- In2RhMg3 in Cmmm, #65: r2SCAN 4d orbital population per Rh atom (occupied states) 8.9, DOS-weighted average of E − E_F over occupied Rh 4d states -2.30 eV, 5s orbital population per In atom (occupied states) 1.4, DOS-weighted average of E − E_F over occupied In 5s states -5.83 eV, 5p orbital population per In atom (occupied states) 2.8, DOS-weighted average of E − E_F over occupied In 5p states -3.10 eV
- Al2SiTe in I-42d, #122, silicon on the aluminum site: HSE06 (remark: further charges may be stable) E(1+/1-) - E_VBM 1.32 eV, E_CBM - E(1+/1-) 0.26 eV
- CoSb2O3Cl2 in P-1: r2SCAN+U+rVV10 principal EFG component V_zz at the Co site -6.92 ×10²¹ V/m², asymmetry parameter of the electric field gradient at Co 0.58, modulus of the cobalt nuclear quadrupole coupling e²Qq/h 70.3 MHz, highest pure quadrupole resonance frequency of cobalt 14.5 MHz
- AlHfO5B in Cc, #9: r2SCAN calculated density 6.05 g/cc, formation energy with respect to competing phases 35 meV/atom, cohesive energy 7.04 eV atom⁻¹
- Hg4STe3 in Cm, #8: r2SCAN min. optical phonon freq. at Γ (imag. as negative) 14.32 1/cm
- inverse spinel SnZn2O4 in P4122, #91: r2SCAN formation energy from the elements -1.73 eV atom⁻¹
- Ti2TaZn2 in I4/mmm: r2SCAN Fermi-level DOS including spin-orbit effects 0.77 per eV per atom, atomisation energy per atom including spin-orbit effects 4.06 eV atom⁻¹
- AlGa2InP4 in I-4, #82: HSE06 elastic constant C33 127.2 GPa, elastic constant C44 62.88 GPa, ν_VRH 0.250, empirically estimated Vickers hardness 7.412 GPa, polycrystalline longitudinal elastic wave velocity v_l 6.142 km/s, polycrystalline shear wave velocity 3.547 km/s
- wurtzite CuI, p-type conduction: r2SCAN+SOC Seebeck coefficient (1e+18 cm⁻³ doping, 900 K) 668 uV/K, Seebeck coefficient (1e+19 cm⁻³ doping, 900 K) 470 uV/K, Seebeck coefficient (1e+20 cm⁻³ doping, 900 K) 278 uV/K, Seebeck coefficient (1e+21 cm⁻³ doping, 900 K) 120 uV/K
- Be2CdTe3 in Cc, #9: r2SCAN theoretical E_g (direct) 2.65 eV
- Kr in P63/mmc, #194: LDA (VWN) electron effective mass 0.52 mₑ; vs measured: Kr (solid, Fm-3m): electron mass = 0.5 m_e (from Wannier series of methyl iodide impurity, impurity absorption spectra)
- PdSrBaO3 in Fddd, #70: HSE06 theoretical E_g 2.11 eV
- CaSrBa2Sb2O in Immm, #71: r2SCAN+rVV10 and r2SCAN dimensionless Fröhlich coupling strength for electrons 0.986, electron polaron binding energy 23 meV, electron-polaron mass m_pol 0.23 mₑ, hole Fröhlich coupling constant 1.22, polaronic binding energy of a hole 28 meV, polaron-renormalized hole effective mass 0.32 mₑ
- Ir2Mg4B3 in C2/m, #12: r2SCAN product of resistivity and electron mean free path along the least favourable axis 25.6 ×10⁻¹⁶ Ω m²
- AuSbOSe in P21: r2SCAN shifted to the HSE06 gap theoretical E_onset − E_g 0.25 eV, threshold energy for direct absorption of 10 per micrometer 3.00 eV, direct contribution to the absorption coefficient at 589 nm 0.00 per μm, limiting efficiency of a 0.5-micrometre-thick solar cell based on the direct absorption spectrum 8.5 %
- La2W2N5H in Amm2: r2SCAN Fermi-level DOS including spin-orbit effects 0.25 per eV per atom, atomisation energy per atom including spin-orbit effects 6.03 eV atom⁻¹